Computed values

* Rb2UPuO6 (Fm-3m): r2SCAN effective DOS N_v (T = 300 K) 3.1e+20 cm^-3, E(VB) − E(VB−1) in the spin channel of the valence-band maximum 0.11 eV, depth of the opposite-spin valence-band top below the VBM 1.21 eV
* NiMnI4 (R-3m): r²SCAN+U+rVV10 effective DOS N_v (T = 300 K) 8.6e+19 cm^-3, E(VB) − E(VB−1) in the spin channel of the valence-band maximum 0.00 eV, depth of the opposite-spin valence-band top below the VBM 0.31 eV
* rhombohedral Fe2(SO4)3: r²SCAN+U effective DOS N_v (T = 300 K) 1.1e+21 cm^-3, E(VB) − E(VB−1) in the spin channel of the valence-band maximum 0.00 eV, depth of the opposite-spin valence-band top below the VBM 0.06 eV
* CoMn2O4 (cobalt manganese oxide) (P4_1): r²SCAN+U effective DOS N_v (T = 300 K) 1.5e+20 cm^-3, E(VB) − E(VB−1) in the spin channel of the valence-band maximum 0.00 eV, depth of the opposite-spin valence-band top below the VBM 0.36 eV
* C12H12Ag2CoN8 (P-42_1c): r²SCAN+rVV10 effective DOS N_v (T = 300 K) 1e+21 cm^-3, E(VB) − E(VB−1) in the spin channel of the valence-band maximum 0.00 eV, depth of the opposite-spin valence-band top below the VBM 0.09 eV
* V4O5F7 (P1): r²SCAN+U effective DOS N_v (T = 300 K) 1.8e+20 cm^-3, E(VB) − E(VB−1) in the spin channel of the valence-band maximum 0.10 eV, depth of the opposite-spin valence-band top below the VBM 1.65 eV
* Ba3Cu3Sc4O12 (barium copper scandium oxide) (I4/mcm): r2SCAN effective DOS N_v (T = 300 K) 1.1e+20 cm^-3, E(VB) − E(VB−1) in the spin channel of the valence-band maximum 0.00 eV, depth of the opposite-spin valence-band top below the VBM 0.90 eV
* InGa2UCl8 (indium gallium uranium chloride) (P2/m): r²SCAN+rVV10 effective DOS N_v (T = 300 K) 1.9e+20 cm^-3, E(VB) − E(VB−1) in the spin channel of the valence-band maximum 0.01 eV
* Eu2Zn(BO3)2 (C2/m): r2SCAN effective DOS N_v (T = 300 K) 1.1e+21 cm^-3, E(VB) − E(VB−1) in the spin channel of the valence-band maximum 0.00 eV
* CoCrS3 (cobalt chromium sulfide) (P2_1/m): r2SCAN effective DOS N_v (T = 300 K) 4.7e+19 cm^-3, E(VB) − E(VB−1) in the spin channel of the valence-band maximum 0.15 eV, depth of the opposite-spin valence-band top below the VBM 0.31 eV
* YNpCl6 (yttrium neptunium chloride) (C2): r²SCAN+rVV10 effective DOS N_v (T = 300 K) 1e+21 cm^-3, E(VB) − E(VB−1) in the spin channel of the valence-band maximum 0.05 eV, depth of the opposite-spin valence-band top below the VBM 2.67 eV
* Na3RhTi2S6 (sodium rhodium titanium sulfide) (C2/m): r2SCAN effective DOS N_v (T = 300 K) 3.3e+19 cm^-3, E(VB) − E(VB−1) in the spin channel of the valence-band maximum 0.23 eV, depth of the opposite-spin valence-band top below the VBM 1.46 eV
* Ag6InF12 (R-3): r2SCAN effective DOS N_v (T = 300 K) 1.1e+21 cm^-3, E(VB) − E(VB−1) in the spin channel of the valence-band maximum 0.00 eV, depth of the opposite-spin valence-band top below the VBM 0.38 eV
* Pb2Cu2Cl7 (lead copper chloride) (C2/m): r²SCAN+rVV10 effective DOS N_v (T = 300 K) 1.9e+20 cm^-3, E(VB) − E(VB−1) in the spin channel of the valence-band maximum 0.00 eV, depth of the opposite-spin valence-band top below the VBM 0.21 eV
* Ti3SeCl7 (P3): r²SCAN+U+rVV10 effective DOS N_v (T = 300 K) 9.7e+20 cm^-3, E(VB) − E(VB−1) in the spin channel of the valence-band maximum 0.00 eV, depth of the opposite-spin valence-band top below the VBM 1.24 eV
* KCrSeS (R3m): r2SCAN effective DOS N_v (T = 300 K) 2e+20 cm^-3, E(VB) − E(VB−1) in the spin channel of the valence-band maximum 0.00 eV, depth of the opposite-spin valence-band top below the VBM 0.06 eV
* Ca2Cr(PO4)2·2H2O (P-1): r²SCAN+U effective DOS N_v (T = 300 K) 5e+20 cm^-3, E(VB) − E(VB−1) in the spin channel of the valence-band maximum 0.84 eV, depth of the opposite-spin valence-band top below the VBM 2.55 eV
* Fr2RbMoF6 (francium rubidium molybdenum fluoride) (Fm-3m): r²SCAN+U effective DOS N_v (T = 300 K) 4.6e+21 cm^-3, E(VB) − E(VB−1) in the spin channel of the valence-band maximum 0.00 eV
* V2OF5 (P1): r²SCAN+U effective DOS N_v (T = 300 K) 3.8e+20 cm^-3, E(VB) − E(VB−1) in the spin channel of the valence-band maximum 0.04 eV, depth of the opposite-spin valence-band top below the VBM 2.84 eV
* Cs2Pr2PaS6 (cesium praseodymium protactinium sulfide) (C2/m): r²SCAN+rVV10 effective DOS N_v (T = 300 K) 6e+20 cm^-3, E(VB) − E(VB−1) in the spin channel of the valence-band maximum 2.21 eV, depth of the opposite-spin valence-band top below the VBM 2.28 eV
* MnSbO4 (Pbcn): r²SCAN+U effective DOS N_v (T = 300 K) 1.9e+20 cm^-3, E(VB) − E(VB−1) in the spin channel of the valence-band maximum 0.00 eV, depth of the opposite-spin valence-band top below the VBM 1.26 eV
* Mg3FeCl8 (magnesium iron chloride) (C2/m): r²SCAN+U+rVV10 effective DOS N_v (T = 300 K) 1.3e+21 cm^-3, E(VB) − E(VB−1) in the spin channel of the valence-band maximum 0.43 eV
* KMgTiBr6 (potassium magnesium titanium bromide) (Cc): r²SCAN+U+rVV10 effective DOS N_v (T = 300 K) 5e+20 cm^-3, E(VB) − E(VB−1) in the spin channel of the valence-band maximum 0.00 eV, depth of the opposite-spin valence-band top below the VBM 1.10 eV
* RbZnPuSe3 (rubidium zinc plutonium selenide) (Cmcm): r²SCAN+rVV10 effective DOS N_v (T = 300 K) 4.4e+19 cm^-3, E(VB) − E(VB−1) in the spin channel of the valence-band maximum 0.10 eV, depth of the opposite-spin valence-band top below the VBM 1.28 eV
* CuAuF6 (copper gold fluoride) (R-3): r2SCAN effective DOS N_v (T = 300 K) 5.7e+19 cm^-3, E(VB) − E(VB−1) in the spin channel of the valence-band maximum 0.09 eV, depth of the opposite-spin valence-band top below the VBM 1.21 eV
* Rb2CuFe(CN)6 (I4/mmm): r2SCAN effective DOS N_v (T = 300 K) 7.2e+20 cm^-3, E(VB) − E(VB−1) in the spin channel of the valence-band maximum 0.00 eV, depth of the opposite-spin valence-band top below the VBM 0.02 eV
* Pa3IBr7 (P3m1): r²SCAN+rVV10 effective DOS N_v (T = 300 K) 1.3e+20 cm^-3, E(VB) − E(VB−1) in the spin channel of the valence-band maximum 2.83 eV, depth of the opposite-spin valence-band top below the VBM 0.13 eV
* SrPtOsO6 (strontium platinum osmium oxide) (P312): r2SCAN effective DOS N_v (T = 300 K) 4.3e+20 cm^-3, E(VB) − E(VB−1) in the spin channel of the valence-band maximum 0.16 eV, depth of the opposite-spin valence-band top below the VBM 0.55 eV
* Cs4NpBr7 (cesium neptunium bromide) (C2/m): r²SCAN+rVV10 effective DOS N_v (T = 300 K) 2.8e+20 cm^-3, E(VB) − E(VB−1) in the spin channel of the valence-band maximum 0.01 eV, depth of the opposite-spin valence-band top below the VBM 1.38 eV
* CsEu(CO3)2 (C2/c): r2SCAN effective DOS N_v (T = 300 K) 1.4e+20 cm^-3, E(VB) − E(VB−1) in the spin channel of the valence-band maximum 0.00 eV, depth of the opposite-spin valence-band top below the VBM 0.34 eV
* LaBi3Mn4O12 (Pm): r²SCAN+U effective DOS N_v (T = 300 K) 1.5e+20 cm^-3, E(VB) − E(VB−1) in the spin channel of the valence-band maximum 0.36 eV, depth of the opposite-spin valence-band top below the VBM 0.84 eV
* Rb2CoF6 (rubidium cobalt fluoride) (Fm-3m): r²SCAN+U effective DOS N_v (T = 300 K) 3e+21 cm^-3, E(VB) − E(VB−1) in the spin channel of the valence-band maximum 0.00 eV, depth of the opposite-spin valence-band top below the VBM 0.43 eV